DFT results

| compound | space group | functional | remark | highest zone-center phonon [cm⁻¹] |
|---|---|---|---|---|
| Mo<sub>2</sub>S<sub>2</sub>SeTe | P3m1 | rVV10 | without LO-TO splitting | 361 |